First-principles data

Formula; Space group; System; Method; Remark; Result
triclinic C20H20MnN6O10; P-1, no. 2; -; r²SCAN+rVV10 shifted to the HSE06 gap; -; "principal refractive index at 589 nm (axis inclined 25° to c) 1.13; refractive index for 589 nm light polarised at an angle of 30° to the b-axis 1.55; n (λ = 589 nm, E at 38° to a) 1.76"
monoclinic CsGeBrF2; P21/m, no. 11; -; r²SCAN+rVV10; -; "electron occupation of the 4p subshell per bromine atom 5.5; barycentre of the filled part of the Br 4p band referenced to the valence band edge Ev -1.49 eV; electron occupation of the 2p subshell per fluorine atom 5.6; barycentre of the filled part of the F 2p band referenced to the valence band edge Ev -4.02 eV"
tetragonal Al2BaTe4; I422, no. 97; -; r²SCAN+rVV10 shifted to the HSE06 gap; -; "computed energy difference ΔE (absorption onset minus band gap) 0.91 eV; direct absorption onset at α = 10 μm⁻¹ 3.38 eV; linear absorption coefficient (direct transitions, 589 nm) 0.00 per μm; theoretical maximum power conversion efficiency of a 0.5 μm thick solar cell from direct absorption 2.9 %"
rhombohedral ordered Sr0.5Ca0.5Br; R-3m, no. 166; +3% uniaxial deformation along [1-100], cell otherwise fixed; GGA-PBEsol; -; softest optical mode frequency at q = 0 (negative if unstable) 33.78 cm-1
orthorhombic Ga2Ti5; Imma, no. 74; -; GGA-PBEsol; -; V/N 16 Å³ per atom
hexagonal Sn2Co3La; P63/mmc, no. 194; -; r²SCAN; -; "largest local spin moment inside an integration sphere 2.15 μB; mean spin splitting ⟨ΔEs⟩ of the filled bands (topmost 1 eV) 0.030 eV; mean spin-splitting energy over the first 1 eV of the unoccupied bands 0.022 eV; maximum current spin polarization 0.0 %; energy of the most stable non-altermagnetic spin configuration with respect to the most stable altermagnetic one -3.9 meV per magnetic atom"
Cu(111) on a CeO2(111) (fluorite type) substrate; -; -; r²SCAN+rVV10; this method failed a lab check: a work of adhesion's change between two substrates; "interfacial work of separation 1.21 J/m²; adhesion energy Wad (capped at twice the metal's surface energy) 1.21 J/m²; Young's contact angle 110 °"
triclinic V3CuO8(001) surface; P-1, no. 2; top layer Cu, then O, from the bulk band edges; r²SCAN; -; surface EA 5.5 eV
monoclinic MgAs4; P21/c, no. 14; -; r²SCAN; -; computed band gap Eg 0.4 eV
CaAg6F8; R-3; electrons; r²SCAN + SOC; The undoped crystal's own electrons and holes change the coefficient by 10 μV/K or more up to 10¹⁸ per cm³ at 900 K, and the second set's often at heavier doping and lower temperature too. Those values hang on the gap, and on giving electrons and holes the same relaxation time. r2SCAN usually makes a gap too narrow. HSE06 gives these bands a gap of 2.36 eV; "Seebeck coefficient S at T = 600 K and doping concentration 1e+18 cm⁻³ -504 uV/K; Seebeck coefficient S at T = 600 K and doping concentration 1e+19 cm⁻³ -309 uV/K; Seebeck coefficient S at T = 600 K and doping concentration 1e+20 cm⁻³ -132 uV/K"
monoclinic Al2ZnSe2S2(100) surface; C2, no. 5; top layer Se (out of SeS), then S (out of SeS) and ZnAl2; r²SCAN; -; outward displacement of the outermost Se atoms relative to the slab centre 0.17 Å
orthorhombic Li2Si3O7; Pbcm, no. 57; at T = 300 K; r²SCAN; -; "cubic-to-harmonic force ratio in percent at classical thermal displacements 14; percentage contribution of four-phonon processes to the scattering of heat-carrying phonons 22; percentage contribution of tunneling to thermal conductivity 18"